When La2NiGa10 [I4/mmm] is calculated with PBEsol+DMFT, the calculated energy band gap is 0.00 eV.
We ran DFT (LDA) on IrIn2 [No. 225] (remark: without LO-TO splitting) and found that its maximum zone-center phonon frequency (no LO-TO splitting) is 154 cm⁻¹.
We ran DFT-r2SCAN on the (211) surface of Pr12Ni6Tl [Im-3] (no spin) and found that its surface energy per unit area is 0.98 J m-2.
We ran DFT-r2SCAN on YFeRh4Ga2 [No. 123] and found that its Fe–Rh nearest-neighbor distance is 2.59 Å, its Rh–Ga nearest-neighbor distance is 2.59 Å and its Y–Rh nearest-neighbor distance is 2.79 Å.
When RbAgBr6 [No. 2] is calculated with r²SCAN+rVV10, the mean atomic volume is 34.8 A^3/atom.
When LiICl2 [No. 194] is calculated with PBEsol+D3(BJ) (remark: doubtful: the cell is unstable against strain in DFT), the elastic stiffness coefficient c11 is 36.03 GPa, the elastic stiffness coefficient c12 is 12.23 GPa, the elastic stiffness coefficient c13 is 16.09 GPa, the elastic stiffness coefficient c33 is 117.2 GPa and the elastic stiffness coefficient c44 is -11.54 GPa.
When FrRu2O8 [No. 166] is calculated with DFT-r2SCAN, the calculated band gap Eg of the nonmetallic spin channel is 3.05 eV.
We ran r²SCAN with HSE06 band edges on interstitial H in AgMgGaF6 [P-31c] (in the growth that favours it most) and found that its formation energy with the Fermi level at midgap is 1.74 eV.
We ran HSE06 + SOC on electrons in Sr5Ta4O15 [No. 164] and found that its 600 K Seebeck coefficient when doped to 1e+18 carriers per cubic centimeter is -633 μV K⁻¹, its 600 K Seebeck coefficient when doped to 1e+19 carriers per cubic centimeter is -436 μV K⁻¹, its 600 K Seebeck coefficient when doped to 1e+20 carriers per cubic centimeter is -250 μV K⁻¹ and its 600 K Seebeck coefficient when doped to 1e+21 carriers per cubic centimeter is -116 μV K⁻¹.
When LaF2I [R-3m] is calculated with HSE06+D3, the calculated minimum direct band gap is 4.789 eV.
We ran r²SCAN+rVV10 with HSE06 band edges on R-3m PtTe(0001) on P-3c1 Mg4Nb2O9(0001) (remark: this method failed a lab check: a barrier's change between two metals on one substrate) and found that its electron injection barrier is 3.08 eV and its hole injection barrier is 2.16 eV.
We ran HSE06 + SOC on electrons in C8H4N4O2Pb [No. 20] (remark: The electrons are so heavy that they may hop rather than move in bands, which the calculation assumes) and found that its 900 K Seebeck coefficient when doped to 1e+18 carriers per cubic centimeter is -788 μV K⁻¹, its 900 K Seebeck coefficient when doped to 1e+19 carriers per cubic centimeter is -590 μV K⁻¹, its 900 K Seebeck coefficient when doped to 1e+20 carriers per cubic centimeter is -391 μV K⁻¹ and its 900 K Seebeck coefficient when doped to 1e+21 carriers per cubic centimeter is -191 μV K⁻¹.
When CaZrO3 [Cmcm] (at 300 K) is calculated with DFT-r2SCAN, the median group speed of heat-carrying modes in the direction of best heat conduction is 4.2 km s⁻¹ and the median relaxation time τ of the heat carriers in the direction of maximum thermal conductivity is 2.8 ps.
We ran r²SCAN+U on GdAg2CrO4 [P-3m1] and found that its conduction-band density-of-states effective mass is 2.2 m_e, its electron effective density of states (Nc) at 300 K is 8e+19 per cm³, its separation between the lowest conduction band and the next one of the same spin is 0.99 eV, its energy distance to the bottom of the conduction band of opposite spin is 0.41 eV, its effective mass of a hole (m*h) is 1.4 m_e and its mh* (DOS) is 3.1 m_e.
When electrons in Bi2WO4(TeO3)2 [C2/c] is calculated with r²SCAN + SOC, the 300 K Seebeck coefficient when doped to 1e+18 carriers per cubic centimeter is -594 μV K⁻¹, the 300 K Seebeck coefficient when doped to 1e+19 carriers per cubic centimeter is -396 μV K⁻¹ and the 300 K Seebeck coefficient when doped to 1e+20 carriers per cubic centimeter is -204 μV K⁻¹.
When V4SbSe8 [No. 119] is calculated with DFT-r2SCAN, the maximum ρλ over the transport axes is 63.9 ×10⁻¹⁶ Ω m² and the degree of spin polarization of the current is -40 %.
We ran DFT-r2SCAN on Mg2ScNbO6 [R3] (remark: signs depend on the cell's orientation) and found that its ionic Pockels coefficient r33 is 11.0 pm/V, its ionic Pockels coefficient r51 is 2.66 pm/V, its ionic Pockels coefficient r22 is -1.54 pm/V, its ionic Pockels coefficient r13 is 1.64 pm/V, its ionic Pockels coefficient r11 is 0.87 pm/V and its ionic Pockels coefficient r41 is 0.24 pm/V.
When Ga4GeSb2Te [No. 82] (start: r²SCAN, carriers: holes) is calculated with G0W0 from r²SCAN, with spin-orbit coupling where it matters, averaged at 300 K, over all directions, the ⟨mh*⟩ (G₀W₀) is 0.294 m_e.
When AuAlTe2 [I-42d] is calculated with LAK, the mean atomic volume is 31.5 A^3/atom.
When Cs2RbCrOF5 [No. 42] is calculated with r²SCAN+U, the average electron effective mass is 7.30 m_e.
We ran r²SCAN shifted to the HSE06 gap on Pr3RuO7 [Amm2] (remark: 4f levels left out) and found that its calculated offset of the absorption onset above the band gap is 0.18 eV, its optical absorption edge at 10 μm⁻¹ (direct transitions only) is 3.07 eV, its direct contribution to the absorption coefficient at 589 nm is 0.00 per μm and its ideal PCE at 0.5 μm absorber thickness (direct transitions only) is 8.6 %.
When AlTi15O32 [No. 5] is calculated with r²SCAN+U, the density ρ is 3.82 g/cm^3.
When IrAsSe [No. 29] is calculated with DFT-r2SCAN, the high-frequency edge of the phonon DOS is 299 cm⁻¹, the zone-center wavenumber νLO of the highest longitudinal mode is 299 cm⁻¹, the ⟨ωph⟩ is 201 cm⁻¹, the Debye temp. (from avg. phonon frequency) is 385 K, the largest gap in the phonon spectrum is 0 cm⁻¹ and the E_ZPE is 37.3 meV per atom.
We ran DFT-HSE06 on CsNaSbCl6 [No. 149] and found that its calculated energy band gap is 0.96 eV.
When Fe4Zn [No. 69] is calculated with DFT-r2SCAN, the average Bader charge of Fe is 0.03 e and the average Bader charge of Zn is -0.11 e.
When Ca2AlWO6 [No. 14] is calculated with r²SCAN+U, the elastic tensor component C11 is 308 GPa, the elastic tensor component C12 is 138 GPa, the elastic tensor component C13 is 130 GPa, the elastic tensor component C22 is 282 GPa, the elastic tensor component C23 is 126 GPa and the elastic tensor component C33 is 324 GPa.
We ran DFT-HSE06 on an O self-interstitial (O_i) in amorphous hafnium-silicon-nitrogen-oxygen (18.2 at.% Hf, 18.2 at.% Si, 18.2 at.% N and 45.5 at.% O) (averaged over sites, EF = E_VBM, relative to O2 molecules) (remark: this method failed its lab check in oxides; a learned potential made the glass) and found that its formation energy in charge state +1 is -1.64 eV, its formation energy in charge state 0 is -0.82 eV, its formation energy in charge state -1 is 1.18 eV and its formation energy in charge state -2 is 2.46 eV.
When SrEuTl2 [No. 123] is calculated with DFT-r2SCAN, the average Bader charge of Sr is 1.30 e, the average Bader charge of Eu is 1.19 e and the average Bader charge of Tl is -1.24 e.
We ran r²SCAN+rVV10 on As2Te5 [C2/m] (at 600 K) (remark: metallic, and in good metals electrons carry most of the heat; the lattice part leaves out scattering by electrons, so may be too high) and found that its lattice thermal conductivity κL is 0.70 W/m·K, its isotope-pure lattice thermal conductivity (LTC) is 0.70 W/m·K, its lattice thermal conductivity at a crystallite size of 100 nm is 0.63 W/m·K, its lattice thermal diffusivity is 0.53 mm²/s, its volumetric heat capacity at constant volume is 1.32 MJ/(m³ K) and its heat-capacity-weighted relative anharmonic linewidth (% of phonon frequency) is 5.9.
We ran r²SCAN+rVV10 on CsCeHg2Br8 [P-1] and found that its hull distance is 64 meV per atom, its cohesive energy (E_coh) is 2.83 eV atom⁻¹, its density ρ is 5.03 g/cm^3 and its formation energy with SOC is -1.291 eV atom⁻¹.
When Lu2TeH4 [No. 166] is calculated with mBEEF (remark: doubtful: the cell isn't fully relaxed), the average electron effective mass is 0.61 m_e.
We ran r²SCAN with HSE06 band edges on an O monovacancy (V_O) in TlHCO2 (thallium formate) [No. 52] and found that its unpaired-spin count for q = +2 is 0.00, its unpaired-spin count for q = 0 is 0.00, its unpaired-spin count for q = -1 is 1 and its unpaired-spin count for q = -2 is 0.00.